DFT results

Calculations on Sn7S2SeTe4 (R3m) with r²SCAN yield a unit cell volume (hexagonal axes, 42 atoms) of 1245 Å³.
Calculations on CdZnSeTe (P3m1) with GGA-PBEsol yield a unit cell volume of 224.5 Å³ and a number of formula units Z of 2.
Calculations on Ga₂WN₄ (P4₁22) with r²SCAN yield a unit cell volume (28 atoms) of 304.9 Å³.
Calculations on Pb₂TiRuO₆ (P4/mmm) with r²SCAN yield a volume of the unit cell of 123.2 Å³, a number of formula units Z of 1 and a volume per atom of 12.32 Å³.
With r²SCAN, we obtain for Na₃Ga₃GeO₈ (R3̄m) a cell volume (hexagonal axes, Z = 3) of 485.5 Å³.
With GFN1-xTB (tight binding), we obtain for SiGe (Cm) a unit-cell volume of 369.7 Å³, a number of formula units Z of 8 and a volume per atom of 23.11 Å³.
With MACE-MPA-0 (machine-learned potential), we obtain for Na2BrI (R-3m) a cell volume (hexagonal axes) of 374.0 Å³ and a number of atoms in the cell of 12.
Calculations on Ga2AlNSb2 (Imm2) with DFT-LDA yield a unit cell volume of 248.9 Å³, a number of formula units Z of 2 and a volume per atom of 20.74 Å³.
Calculations on CdHgSTe (Cm) with HSE yield a unit cell volume of 483.7 Å³ and a number of atoms in the cell of 16.
Calculations on Li₇TaO₆ (R3) with r²SCAN yield a unit cell volume (hexagonal axes) of 384.1 Å³ and a number of formula units Z of 3.
With SevenNet-l3i5 (machine-learned potential), we obtain for In₇NAs₆ (R3m) a unit cell volume (hexagonal axes, 42 atoms) of 1152 Å³ and a volume per atom of 27.43 Å³.
Calculations on Li₄TeS₃ (P1) with GGA-PBEsol yield a unit cell volume of 155.9 Å³ and a number of formula units Z of 1.
With MACE-MPA-0 (machine-learned potential), we obtain for GeSb (P6₃/mmc) a volume of the conventional unit cell of 100.9 Å³ and a number of atoms in the cell of 4.
With PBE+D3(BJ), we obtain for Sb₄Se₃Te₂S (Pm) a unit cell volume of 275.6 Å³ and a number of formula units Z of 1.
With GGA-PBE, we obtain for AlW₆ (Fmmm) a unit cell volume of 447.7 Å³ and a number of atoms in the cell of 28.
Calculations on AlGa₃O₆ (Cm) with MACE-MPA-0 (machine-learned potential) yield a cell volume of 213.2 Å³ and a number of formula units Z of 2.
With r2SCAN+U, we obtain for CaCu₂MnTc₄O₁₂ (Immm) a volume of the unit cell (40 atoms) of 428.8 Å³.
With DFT-LDA, we obtain for TiTe (P6̄m2) a conventional cell volume (Z = 1) of 39.55 Å³.
With r²SCAN, we obtain for MgZnO₂ (P4̄m2) a unit-cell volume of 94.68 Å³ and a number of formula units Z of 2.
Calculations on CsK3S2 (P-4m2) with r²SCAN yield a unit-cell volume of 222.0 Å³ and a number of formula units Z of 1.
Calculations on Li2PbGeSe4 (I-42m) with HSE yield a unit cell volume of 381.1 Å³ and a number of formula units Z of 2.
With r²SCAN, we obtain for Sc₃GeN₂ (P6₃/mmc) a conventional cell volume (Z = 2) of 167.8 Å³.
Calculations on RhPt (I41/amd) with r²SCAN yield a unit cell volume (Z = 4) of 116.0 Å³ and a volume per atom of 14.50 Å³.
Calculations on AuRh₇ (Fm3̄m) with PET-MAD-S 1.6 (machine-learned potential) yield a unit cell volume of 453.6 Å³ and a number of atoms in the cell of 32.